Within r2SCAN meta-GGA, Sc4CSe (C2/c) is found to have a 3d-projected local density of states at the Fermi level per eV per scandium atom of 1.00, a 2p-projected local density of states at the Fermi level per eV per carbon atom of 0.090 and a 4p-projected local density of states at the Fermi level per eV per selenium atom of 0.033.
Within r2SCAN+rVV10 shifted to the HSE06 gap, C$_{13}$H$_{14}$N$_{2}$O$_{2}$ (P$\bar{1}$) is found to have a refractive index at 589 nm in a direction 44° from the a axis of 1.62, a principal index of refraction at λ = 589 nm with vibration direction 20° from c of 1.79 and a principal refractive index at 589 nm (18° from b) of 1.83.
Within r2SCAN+U+rVV10, Cs2MoI5Br (I4mm) is found to have a density of electronic states at ε$_{F}$ of 0.37 per eV per atom.
CaCoFeF6 (P42nm) (at 300 K) was studied in r2SCAN+U, where its median mean free path Λ of thermal energy carriers equals 7.4 nm, its median speed of heat-carrying phonons equals 2.6 km/s and its κ-weighted median phonon relaxation time equals 2.4 ps.
Within HSE06, as a correction to r2SCAN+rVV10, the (010) surface plane of Ag$_{2}$Nb$_{3}$O$_{7}$F$_{3}$ (Cc) is found to have a surface ionization potential from the HSE06 hybrid functional of 8.58 eV.
PdPtTeO$_{6}$ (P$\bar{3}$1c) was studied in r2SCAN meta-GGA, where its bulk modulus B$_{0}$ equals 147 GPa.
Sr$_{4}$BiSbO (I4mm) was studied in r2SCAN with spin–orbit coupling (remark: The undoped crystal's own electrons and holes change the coefficient by 10 μV/K or more up to 10¹⁸ per cm³ at 900 K, and the second set's often at heavier doping and lower temperature too. Those values hang on the gap, and on giving electrons and holes the same relaxation time. r2SCAN usually makes a gap too narrow. HSE06 gives these bands a gap of 1.11 eV), where its thermoelectric power of the undoped crystal at 600 K with density-of-states scattering equals -491 uV/K and its thermoelectric power of the undoped crystal at 900 K with density-of-states scattering equals -352 uV/K.
Ca$_{3}$Ni$_{8}$Cu (R$\bar{3}$m) was studied in r2SCAN meta-GGA, where its plasma frequency ω$_{p}$ equals 3.18 eV, its root-mean-square Fermi velocity equals 2.89 ×10⁵ m/s, its ρ$_{0λ}$ product equals 15.9 ×10⁻¹⁶ Ω m², its minimum plasma energy ħω_p equals 2.57 eV, its largest principal value of ω$_{p}$ equals 3.45 eV and its ρ$_{0λ}$ along the best axis equals 14.1 ×10⁻¹⁶ Ω m².
Cs$_{4}$ZnAs$_{2}$ (R$\bar{3}$m) was studied in DFT (PBEsol), where its orientationally averaged effective hole mass (harmonic average) equals 1.056 m₀, its Hill-averaged shear modulus G$_{H}$ equals 6.04 GPa, its E$_{VRH}$ equals 15.74 GPa, its elastic modulus C$_{11}$ equals 22.68 GPa, its elastic modulus C$_{12}$ equals 9.50 GPa and its elastic modulus C$_{13}$ equals 6.05 GPa.
InTiMo2O6 (Amm2) was studied in r2SCAN0, where its magnetization M equals 0.10 μB/atom.
Within r2SCAN meta-GGA, the (0001) surface of Ni3Sn-type La3Al (P63/mmc) (13.4 Å film) is found to have a WF of 3.15 eV.
Within r2SCAN meta-GGA, CuZnPdO$_{4}$ (Imma) (at 600 K) is found to have a cubic anharmonic force as a percentage of the harmonic force at classical thermal displacements of 23, a four-phonon scattering as a percentage of all scattering of heat-carrying phonons of 10 and a percentage of κ$_{lat}$ carried by phonon coherences of 4.